* PtBiSb (R3), -1.5% biaxial strain in the (0001) plane: DFT (PBE) density of states within about 0.4 eV of the Fermi level 0.277 states/eV per atom, energy relative to the unstrained cell 4.418 meV/atom, mean in-plane stress, positive in tension -2.046 GPa
* InW3 (Fm-3m, No. 225): DFT (PBE) density of states within about 0.4 eV of the Fermi level 0.805 states/eV per atom
* AuAg (R-3m): optB86b-vdW density of states within about 0.4 eV of the Fermi level 0.277 states/eV per atom
* rocksalt NbC (Fm-3m, No. 225): DFT (PBEsol) density of states within about 0.4 eV of the Fermi level 0.354 states/eV per atom, highest zone-centre vibration of the computed cell 591.8 cm⁻¹
* Pt5Au3 (I4/mmm): DFT (r2SCAN) density of states within about 0.4 eV of the Fermi level 0.827 states/eV per atom
* L12 Pd3Pt: DFT (r2SCAN) (remark: doubtful: the average over energy may be far from the value at the Fermi level itself, and can even change the other way) density of states within about 0.4 eV of the Fermi level 1.530 states/eV per atom
* Ca2CuAl7 (Cmm2, No. 35): DFT (r2SCAN) density of states within about 0.4 eV of the Fermi level 0.235 states/eV per atom
* Fe3Ge2 (P-6m2): DFT (r2SCAN) density of states within about 0.4 eV of the Fermi level 0.529 states/eV per atom, spin polarisation near the Fermi level -33.14 %, largest spin moment on one atom 2.547 μB
* ordered Hf0.25Zr0.75C (Pm-3m, No. 221): DFT (PBE) density of states within about 0.4 eV of the Fermi level 0.155 states/eV per atom, energy of mixing from ZrC and HfC in the Fm-3m structure 1.293 meV/atom
* LaAuAl3 (I4mm), neutral N interstitial, 25-atom cell: SCAN density of states within about 0.4 eV of the Fermi level 0.313 states/eV per atom
* Pt (Fm-3m): rSCAN density of states within about 0.4 eV of the Fermi level 1.434 states/eV per atom
* Al3B5As8 (Cm, No. 8): DFT (r2SCAN) density of states within about 0.4 eV of the Fermi level 0.064 states/eV per atom
* HfZrCN (P4/mmm, No. 123): AM05 density of states within about 0.4 eV of the Fermi level 0.223 states/eV per atom
* MoB2 (P6_3/mmc, No. 194), +2.25% strain applied along the [1-100] axis: LAK density of states within about 0.4 eV of the Fermi level 0.268 states/eV per atom
* InBP2 (P3m1, No. 156): r²SCAN+D3(BJ) density of states within about 0.4 eV of the Fermi level 0.078 states/eV per atom
* ordered Nb0.25Ta0.75O2 (P2/m, No. 10): DFT (PBE) density of states within about 0.4 eV of the Fermi level 0.426 states/eV per atom
* Zr2TiN3 (P2/m, No. 10), Nb-on-Zr substitution (NbZr) (site 2 of 3), 12.5% Nb-doped: DFT (r2SCAN) density of states within about 0.4 eV of the Fermi level 0.387 states/eV per atom
* CoNi3Si8 (I4/mmm, No. 139): DFT-LDA (remark: doubtful) density of states within about 0.4 eV of the Fermi level 0.169 states/eV per atom
* ZrNb2N3 (P-62m, No. 189), at the lattice parameters of TaNb2N3: DFT (PBE) density of states within about 0.4 eV of the Fermi level 0.322 states/eV per atom
* In6N5P (P3m1, No. 156), Sn-on-In substitution (SnIn) (site 1 of 6), 16.7% Sn-doped: rSCAN (remark: doubtful) density of states within about 0.4 eV of the Fermi level 0.177 states/eV per atom
* Cu (Fm-3m): DFT (PBEsol) density of states within about 0.4 eV of the Fermi level 0.320 states/eV per atom
* LaAg2 (P6/mmm): DFT (r2SCAN) density of states within about 0.4 eV of the Fermi level 0.748 states/eV per atom, shear modulus (Hill average) 16.34 GPa, Young's modulus (Hill average) 44.83 GPa, elastic constant C11 105.0 GPa, elastic constant C12 76.33 GPa, elastic constant C13 45.66 GPa
* WRuIr2O8 (Cmmm, No. 65), (100) in-plane biaxial strain of -1%: DFT (PBE) density of states within about 0.4 eV of the Fermi level 0.398 states/eV per atom, energy relative to the unstrained cell 4.533 meV/atom, mean in-plane stress, positive in tension -6.152 GPa
* ordered Hf0.5Ti0.5C (P4/mmm, No. 123): optB88-vdW density of states within about 0.4 eV of the Fermi level 0.155 states/eV per atom